{"formula": "zircon-type HfSiO4", "case": "fluorine-titanium pair (F_{O}–Ti_{Hf})", "xc": "HSE06 hybrid DFT", "binding energy (positive if they attract) (F_O(+1) + Ti_Hf(0) → F_O–Ti_Hf(+1)) [eV]": 0.30, "binding energy (positive if they attract) (F_O(+1) + Ti_Hf(-1) → F_O–Ti_Hf(0)) [eV]": 0.84, "binding energy (positive if they attract) (F_O(0) + Ti_Hf(-1) → F_O–Ti_Hf(-1)) [eV]": 1.23}